Calculations on beta-HgO$_{2}$ with r2SCAN+rVV10 yield a volume of the conventional unit cell of 174.2 Å³, a number of formula units Z of 4 and a volume per atom of 14.52 Å³.
Calculations on wurtzite AlN with optB88-vdW yield a unit cell volume of 42.92 Å³, a number of formula units Z of 2 and a volume per atom of 10.73 Å³.
Calculations on Hg$_{12}$Cd$_{11}$CrO$_{24}$ (C2/m) with r2SCANh yield a cell volume of 1538 Å³ and a number of atoms in the cell of 96.
Calculations on MgI$_{2}$ (R$\bar{3}$m) with HSE06+D3 yield a cell volume (hexagonal axes, Z = 6) of 636.3 Å³ and a volume per atom of 35.35 Å³.
With DFT-LDA, we obtain for MgSn3O4 (P4mm) a unit cell volume (Z = 1) of 134.4 Å³ and a volume per atom of 16.80 Å³.
Calculations on Ni$_{3}$Al$_{2}$ (Fdd2) with r2SCAN meta-GGA yield a unit cell volume (Z = 8) of 461.6 Å³.
With DFT (PBEsol), we obtain for LuScGe$_{2}$ (Amm2) a conventional cell volume of 156.2 Å³ and a number of atoms in the cell of 8.
With r2SCAN meta-GGA, we obtain for MnFeAs (P$\bar{6}$2m) a unit cell volume (9 atoms) of 127.4 Å³ and a volume per atom of 14.15 Å³.
With r2SCAN meta-GGA, we obtain for Rh$_{2}$PtSb (P4/mmm) a unit cell volume of 62.12 Å³, a number of formula units Z of 1 and a volume per atom of 15.53 Å³.
With HSEsol+SOC, we obtain for Rh$_{2}$CuPb (Fm$\bar{3}$m) a volume of the unit cell (Z = 4) of 236.4 Å³ and a volume per atom of 14.78 Å³.
With DFT (PBEsol), we obtain for D022 TaAl3 (I4/mmm) a unit cell volume (8 atoms) of 124.8 Å³.
Calculations on Fe$_{2}$Ru$_{9}$Cu (P4/mmm) with PET-OMat-S (machine-learned potential) yield a unit cell volume (12 atoms) of 158.6 Å³.
With DFT (PBEsol), we obtain for Pu (P6$_{3}$/m) (remark: doubtful) a volume of the conventional unit cell (8 atoms) of 152.6 Å³.
Calculations on Ba$_{6}$EuTe$_{7}$ (R$\bar{3}$) with DFT (PBE) yield a volume of the unit cell (hexagonal axes) of 1798 Å³ and a number of atoms in the cell of 42.
With DFT (PBE), we obtain for NiAs-type MnSe (P6$_{3}$/mmc) a volume of the conventional unit cell of 76.60 Å³, a number of formula units Z of 2 and a volume per atom of 19.15 Å³.
Calculations on Al$_{2}$ZrO$_{5}$ (Cmcm) with r2SCAN meta-GGA yield a unit cell volume (Z = 4) of 356.7 Å³.
With MACE-MPA-0 (machine-learned potential), we obtain for WAl4 (I4/m) a volume of the unit cell (Z = 2) of 146.0 Å³.
Calculations on ZrCr$_{6}$Ge$_{6}$ (P6/mmm) with SOGGA yield a volume of the conventional unit cell of 175.1 Å³, a number of atoms in the cell of 13 and a volume per atom of 13.47 Å³.
Calculations on SiGe (P$\bar{3}$m1) with GFN1-xTB (tight binding) yield a cell volume of 92.21 Å³ and a number of formula units Z of 2.
Calculations on CsIrO2 (P-3m1) with HSE06 hybrid DFT yield a unit cell volume (4 atoms) of 61.20 Å³ and a volume per atom of 15.30 Å³.
Calculations on chalcopyrite ZnSiAs$_{2}$ with r2SCAN+D3(BJ)-ATM yield a conventional cell volume of 339.3 Å³ and a number of formula units Z of 4.
Calculations on MgIn$_{2}$ (P$\bar{6}$2m) with DFT (PBEsol) yield a volume of the unit cell of 142.4 Å³ and a number of formula units Z of 2.
Calculations on Cs$_{4}$CdIn$_{2}$Cl$_{12}$ (R$\bar{3}$m) with r2SCAN meta-GGA yield a unit cell volume (hexagonal axes, 57 atoms) of 1719 Å³ and a volume per atom of 30.16 Å³.
Calculations on ordered Mg$_{0.5}$Cd$_{0.5}$Se (Pna2$_{1}$) with r2SCAN meta-GGA yield a cell volume of 439.0 Å³, a number of atoms in the cell of 16 and a volume per atom of 27.44 Å³.
With PBEsol+D3(BJ), we obtain for cubic CsSnCl3 (Pm-3m) a unit cell volume of 163.0 Å³ and a number of atoms in the cell of 5.
Calculations on Cd$_{2}$HgS$_{2}$Te (Imm2) with Stillinger-Weber (force field) yield a unit-cell volume (Z = 2) of 330.5 Å³.
Calculations on FeCoPt$_{4}$Ni$_{6}$ (Immm) with r2SCAN meta-GGA yield a unit cell volume of 299.5 Å³ and a number of atoms in the cell of 24.
With DFT (PBEsol), we obtain for SrNi2P2 (I4/mmm) a cell volume of 159.3 Å³ and a number of formula units Z of 2.
With DFT (PBEsol), we obtain for GeSn$_{2}$N$_{4}$ (P2$_{1}$/m) a volume of the unit cell (Z = 2) of 219.8 Å³.
Calculations on TlBGaAl$_{2}$As$_{5}$ (R3m) with PET-OMat-S (machine-learned potential) yield a unit-cell volume (hexagonal axes, Z = 3) of 693.6 Å³ and a volume per atom of 23.12 Å³.
Calculations on AgAl2AsTe2 (I-4m2) with r2SCAN meta-GGA yield a cell volume of 334.6 Å³, a number of formula units Z of 2 and a volume per atom of 27.88 Å³.
Calculations on ordered Mg$_{0.4}$Zn$_{0.6}$S$_{0.2}$Se$_{0.8}$ (Imm2) with PET-OMat-S (machine-learned potential) yield a cell volume V (20 atoms) of 483.3 Å³.